Computed values

compound & space group & method & result \\
\hline
post-aragonite CaCO3 & Pmmn & r²SCAN & volume of the conventional unit cell (Z = 2) 105.5 Å³ \\
monoclinic Mg3Te2S & Cc & vdW-DF3-opt2 & volume of the conventional unit cell 709.9 Å³; number of atoms in the cell 24 \\
orthorhombic ZrHfGe2Sb2 & Imma & r2SCAN+SOC & volume of the conventional unit cell 502.6 Å³; number of atoms in the cell 24 \\
orthorhombic AlIn7As8 & Pmm2 & PET-OMAD-S (machine-learned potential) & volume of the conventional unit cell 440.6 Å³; number of formula units Z 1; volume per atom 27.54 Å³ \\
hexagonal ScPo & P63/mmc & r2SCAN+D3(BJ) & volume of the conventional unit cell (4 atoms) 109.9 Å³ \\
orthorhombic VKRb2Se3S & Pnma & r2SCAN+rVV10 & volume of the conventional unit cell (32 atoms) 1006 Å³ \\
monoclinic VCrO3 & P2/c & r2SCAN+U & volume of the conventional unit cell (20 atoms) 198.8 Å³; volume per atom 9.940 Å³ \\
monoclinic CoP2 & P21/c & PET-OMat-S (machine-learned potential) & volume of the conventional unit cell 157.0 Å³; number of atoms in the cell 12 \\
tetragonal FeNaP & P4/nmm & r²SCAN & volume of the conventional unit cell 102.4 Å³; number of atoms in the cell 6 \\
orthorhombic Bi3Al2Ga & Imm2 & PET-OMat-S (machine-learned potential) & volume of the conventional unit cell 404.6 Å³; number of formula units Z 2; volume per atom 33.72 Å³ \\
ScPt2 & Pnma & r²SCAN & volume of the conventional unit cell 196.8 Å³; number of formula units Z 4; volume per atom 16.40 Å³ \\
GaAl4N5 & Pmmm & r²SCAN & volume of the conventional unit cell 107.9 Å³; number of formula units Z 1 \\